Calculated properties

Formula & Space group & Functional & m$_e$* [m_0] \\
\hline
MgHg$_2$ZnS$_4$ & R3m & r2SCAN+rVV10 & 0.12 \\
Bi4Te5S & Cm & r2SCAN+rVV10 & 0.22 \\
C$_{10}$H$_{22}$O$_2$Sn & P$\bar{1}$ & r2SCAN+rVV10 & 3.40 \\
LiBi$_3$O$_4$At$_2$ & Amm2 & DFT-HSE06 & 0.33 \\
Cs$_2$TlRhF$_6$ & Fm$\bar{3}$m & DFT-r2SCAN & 1.30 \\
Cs$_3$Tm$_3$NpS$_8$ & R$\bar{3}$m & r2SCAN+rVV10 & 4.40 \\
C$_{12}$H$_6$O$_3$ & C2/c & r2SCAN+rVV10 & 4.50 \\
TlIn$_3$S$_5$ & C2/m & r2SCAN, without spin-orbit coupling, over all directions & 0.74 \\